DFT results

## Na5Rb6CsO12 (Pmm2)
MACE-MPA-0 (machine-learned potential) results
conventional cell volume: 476.6 Å³
number of atoms in the cell: 24

## InCsSiS4 (P4/nbm)
r²SCAN+rVV10 results
conventional cell volume (Z = 2): 457.7 Å³
volume per atom: 32.69 Å³

## CuNi2O3 (C2/m)
HSE06 hybrid DFT results
conventional cell volume (12 atoms): 112.4 Å³

## Hg2CdTe3 (Imm2)
PET-OMat-S (machine-learned potential) results
conventional cell volume (12 atoms): 441.9 Å³
volume per atom: 36.83 Å³

## PbGe2I6 (R-3)
r²SCAN+rVV10 results
conventional cell volume (hexagonal axes, 27 atoms): 1020 Å³
volume per atom: 37.79 Å³

## Rh4YCa (F-43m)
HSE06 hybrid DFT results
conventional cell volume (Z = 4): 417.9 Å³

## NiLaBaSbO6 (Cm)
CHGNet 0.3.0 (machine-learned potential) results
conventional cell volume: 269.6 Å³
number of formula units Z: 2
volume per atom: 13.48 Å³

## Sr3Ir (P6322)
r²SCAN+rVV10 results
conventional cell volume (8 atoms): 318.8 Å³

## GaIn3Y2N6 (Cm)
r2SCAN meta-GGA results
conventional cell volume: 376.1 Å³
number of formula units Z: 2
volume per atom: 15.67 Å³

## CaBe2Ge2-type Co2ThP2
r2SCAN meta-GGA results
conventional cell volume (10 atoms): 146.7 Å³

## Bi2CaBa2 (Pnma)
r2SCAN meta-GGA results
conventional cell volume: 862.4 Å³
number of formula units Z: 4
volume per atom: 43.12 Å³

## KNaLiVS4 (I-4)
r2SCAN meta-GGA results
conventional cell volume: 384.5 Å³
number of formula units Z: 2

## Ru2Sc3Si (P4/mmm)
r2SCAN meta-GGA results
conventional cell volume: 100.1 Å³
number of formula units Z: 1
volume per atom: 16.68 Å³

## GeSiCSn (P3m1)
PET-MAD-S 1.6 (machine-learned potential) results
conventional cell volume: 220.3 Å³
number of formula units Z: 3
volume per atom: 18.35 Å³

## HfSc4 (Cmmm)
r2SCAN meta-GGA results
conventional cell volume (Z = 2): 240.2 Å³
volume per atom: 24.02 Å³

## InGaP2 (P3m1)
GGA-PBE results
conventional cell volume: 189.0 Å³
number of formula units Z: 2

## Al4AsP3 (Pm-3m)
r2SCAN meta-GGA results
conventional cell volume (8 atoms): 132.5 Å³
volume per atom: 16.57 Å³

## GaBi3Se6 (Pnma)
r²SCAN+rVV10 results
conventional cell volume: 1173 Å³
number of atoms in the cell: 40

## Mn2LuSi2 (I4/mmm)
r2SCAN meta-GGA results
conventional cell volume: 151.8 Å³
number of atoms in the cell: 10

## InHgCsBr4 (C2/m)
r²SCAN+rVV10 results
conventional cell volume (Z = 4): 1070 Å³

## Co4KS4 (I4/m)
r2SCAN meta-GGA results
conventional cell volume (Z = 2): 334.3 Å³
volume per atom: 18.57 Å³

## Zn4MgSe5 (I-4)
GGA-PBEsol results
conventional cell volume: 461.6 Å³
number of atoms in the cell: 20

## SnHf3C (Pm-3m)
PET-OMat-S (machine-learned potential) results
conventional cell volume (5 atoms): 91.97 Å³

## Sc2Ga4InYN8 (I-4m2)
GGA-PBEsol results
conventional cell volume: 426.3 Å³
number of formula units Z: 2